Hf$_{5}$ZrCN$_{5}$ (Cm) | GGA-PBEsol | unit cell volume (24 atoms): 277.4 Å³ | volume per atom: 11.56 Å³
Sr$_{4}$CuAuBi$_{2}$ (P4/mmm) | GGA-PBEsol | volume of the conventional unit cell: 241.9 Å³ | number of formula units Z: 1 | volume per atom: 30.23 Å³
CsK$_{2}$CdF$_{5}$ (Immm) | LDA | volume of the conventional unit cell (Z = 2): 316.5 Å³
AuVF$_{6}$ (P$\bar{1}$) | r²SCAN+U | unit cell volume (8 atoms): 112.6 Å³ | volume per atom: 14.08 Å³
Zn$_{3}$AsSb (Pm$\bar{3}$m) | SevenNet-0 (machine-learned potential) | volume of the conventional unit cell: 114.9 Å³ | number of formula units Z: 1
Mg$_{5}$SiSb (P4/mmm) | r²SCAN | unit cell volume: 156.4 Å³ | number of atoms in the cell: 7 | volume per atom: 22.34 Å³
Ta$_{28}$HgTe$_{4}$Se$_{4}$ (P4mm) | r²SCAN+rVV10 | volume of the unit cell (37 atoms): 769.2 Å³
Ti$_{3}$Fe$_{6}$In$_{2}$Ga (Immm) | GGA-PBEsol | cell volume V: 310.3 Å³ | number of atoms in the cell: 24
potassium niobate (Pm$\bar{3}$m) | vdW-DF3-opt2 | unit-cell volume: 64.05 Å³ | number of formula units Z: 1
La2Pd2PBiO2 (P4mm) | HSE12s | unit cell volume (8 atoms): 157.0 Å³ | volume per atom: 19.63 Å³
Ti$_{2}$TaSn (Cmcm) | r²SCAN | volume of the unit cell: 287.2 Å³ | number of formula units Z: 4 | volume per atom: 17.95 Å³
Sr$_{2}$Bi$_{2}$O$_{5}$ (Pnma) | revPBE | unit cell volume: 750.6 Å³ | number of formula units Z: 4 | volume per atom: 20.85 Å³
orthorhombic cesium molybdate | r²SCAN+U | volume of the unit cell (Z = 4): 651.0 Å³
MgGe2As2Se2 (R-3m) | r²SCAN+rVV10 | unit cell volume (hexagonal axes): 501.3 Å³ | number of atoms in the cell: 21
CuAl2-type iron digermanide | SCAN+rVV10 | conventional cell volume: 165.9 Å³ | number of formula units Z: 4
ordered In$_{0.25}$Ga$_{0.75}$BO$_{3}$ (R32) | MACE-MPA-0 (machine-learned potential) | volume of the conventional unit cell (hexagonal axes, 60 atoms): 585.4 Å³
Sr$_{15}$Cu$_{8}$CoO$_{24}$ (C2) | r²SCAN+U | unit cell volume (96 atoms): 1369 Å³
ordered Ge$_{0.5}$Si$_{0.5}$Sb (R3m) | LDA | cell volume V (hexagonal axes, 12 atoms): 367.1 Å³
Y8IrS3 (P63mc) | r²SCAN+rVV10 | cell volume (Z = 2): 645.8 Å³ | volume per atom: 26.91 Å³
HfVO4 (I41md) | r²SCAN | cell volume V: 266.7 Å³ | number of atoms in the cell: 24
HfTaN (P3m1) | HSE | cell volume: 42.65 Å³ | number of formula units Z: 1
Ca3MgZn3 (Imm2) | HISS | unit cell volume: 378.1 Å³ | number of formula units Z: 2 | volume per atom: 27.01 Å³
Ta$_{2}$Pb (I4/mmm) | AM05 | unit cell volume: 116.4 Å³ | number of atoms in the cell: 6
Bi$_{2}$TiScO$_{6}$ (Amm2) | AM05 | conventional cell volume (20 atoms): 268.6 Å³ | volume per atom: 13.43 Å³